Calculated properties

Calculations on cubic Al2 Co1 Rh1 (space group No. 225) with hybrid DFT (HSE06) yield a unit cell volume of 195.0 Å³ and a number of atoms in the cell of 16. With PET-OMAD-S (machine-learned potential), we obtain for monoclinic Al1 Cu4 In3 O8 (space group No. 10) a unit cell volume of 202.9 Å³ and a number of atoms in the cell of 16. With DFT-PBEsol, we obtain for rock-salt zirconium(IV) carbide (space group No. 225) a unit cell volume of 101.8 Å³ and a number of atoms in the cell of 8. Calculations on Sr2Co2Ge2N (space group C2/m) with DFT (r2SCAN) yield a unit cell volume (14 atoms) of 262.8 Å³. With vdW-DF3-opt1, we obtain for hexagonal Cu3 In1 Sb1 (space group No. 187) a unit cell volume of 85.88 Å³, a number of formula units Z of 1 and a volume per atom of 17.18 Å³. With SevenNet-0 (machine-learned potential), we obtain for Mg3PdGa2Al3 (space group P-62m) a unit cell volume (Z = 1) of 166.1 Å³ and a volume per atom of 18.46 Å³. Calculations on tetragonal B2 Co1 Fe4 Si1 (space group No. 140) with DFT (r2SCAN) yield a unit cell volume of 310.4 Å³, a number of formula units Z of 4 and a volume per atom of 9.700 Å³. With DFT-PBEsol, we obtain for orthorhombic Cd1 Se3 Te1 Zn3 (space group No. 46) a unit cell volume of 805.2 Å³ and a number of formula units Z of 4.